Formula & Symmetry & Theory & Result \\
\hline
orthorhombic NiSr$_2$O$_4$ & Pbam & r2SCAN & unit cell volume 185.5 Å³; number of atoms in the cell 14 \\
Cs2Tl5SbF10 & P1 & r²SCAN+rVV10 & unit cell volume (18 atoms) 405.0 Å³; volume per atom 22.50 Å³ \\